Computed values

crystal, space group, theory, result
VPd2, "Immm, #71", r2SCAN with spin–orbit coupling, magnetocrystalline anisotropy constant 0.31 MJ/m³; magneto-crystalline anisotropy energy E_MCA 0.083 meV per magnetic atom
Fe13Co2, "C2/m, #12", r2SCAN with spin–orbit coupling, magnetocrystalline anisotropy constant 0.084 MJ/m³; magneto-crystalline anisotropy energy E_MCA 0.0061 meV per magnetic atom; magnetocrystalline anisotropy field μ₀H_A 0.083 T; κ (magnetic hardness) 0.13; upper bound on (BH)_max 162 kJ/m³; total spin magnetisation (μ₀M_spin) 2.54 T
BaMn2Ge2, "I4/mmm, #139", r2SCAN with spin–orbit coupling, magnetocrystalline anisotropy constant 0.52 MJ/m³; magneto-crystalline anisotropy energy E_MCA 0.18 meV per magnetic atom